| Crystal | Symmetry | Method | Result |
|---|---|---|---|
| Ta2NbFe3 | P4/mmm | r2SCAN + SOC | orbital moments (spins along a, Nb) -0.009 μB |
| Eu(OH)I | C2/m | r2SCAN + SOC | orbital moments (spins along b, I) 0.002 μB |
| Fe3 Mn1 Mo2 | P6₃/mmc, #194 | r2SCAN + SOC | orbital moments (spins along c, Mo) -0.005 μB; orbital moments (spins along a, Mo) -0.004 μB; orbital moments (spins along a, Fe) 0.047 μB |
| Ni6 Pd1 Pt2 | P4₂/mnm, #136 | r2SCAN + SOC | orbital moments (spins along c, Pt) 0.105 μB; orbital moments (spins along a, Pt) 0.100 μB |
| Co3 Pt1 Sc4 | Pmmm, #47 | r2SCAN + SOC | orbital moments (spins along b, Pt) 0.022 μB |
| Ni8 Ta1 | I4/mmm, #139 | r2SCAN + SOC | orbital moments (spins along a, Ta) -0.006 μB |
| Ge1 Ir1 Ni2 | P4/mmm, #123 | r2SCAN + SOC | orbital moments (spins along c, Ir) 0.011 μB; orbital moments (spins along a, Ir) 0.025 μB |
| Ni3 Sc1 V1 Zr1 | R3m, #160 | r2SCAN + SOC | orbital moments (spins along c, V) -0.025 μB; orbital moments (spins along a, V) -0.008 μB; orbital moments (spins along a, Ni) 0.008 μB |
| Au1 Pd2 Pt1 | R3̄m, #166 | r2SCAN + SOC | orbital moments (spins along c, Au) 0.003 μB; orbital moments (spins along a, Au) 0.008 μB |
| Co1 Pt2 Sc4 Zn1 | R3̄m, #166 | r2SCAN + SOC | orbital moments (spins along [0.50 1 −0.14], Co) 0.048 μB; orbital moments (spins along [0.50 1 0.22], Co) 0.053 μB; orbital moments (spins along [0.50 1 0.22], Pt) 0.002 μB |
| Cr1 O6 Pt1 Sb1 | P4₂nm, #102 | r2SCAN + SOC | orbital moments (spins along c, Cr) -0.014 μB; orbital moments (spins along a, Cr) -0.025 μB |
| Co1 Rh1 Ru1 V1 | Pmmm, #47 | r2SCAN + SOC | orbital moments (spins along b, Co) 0.063 μB; orbital moments (spins along a, Co) 0.052 μB |
| Co1 Pt2 Zn1 | Pmmm, #47 | r2SCAN + SOC | orbital moments (spins along b, Co) 0.082 μB |
| Cu1 Mn1 Sc1 Si2 | I4̄m2, #119 | r2SCAN + SOC | orbital moments (spins along c, Cu) 0.004 μB; orbital moments (spins along a, Cu) 0.003 μB |
| Cr1 Ir6 Nb1 | P6̄m2, #187 | r2SCAN + SOC | orbital moments (spins along c, Cr) 0.087 μB; orbital moments (spins along a, Cr) 0.072 μB |
| Co3 Rh3 V2 | Pmmm, #47 | r2SCAN + SOC | orbital moments (spins along c, V) -0.016 μB |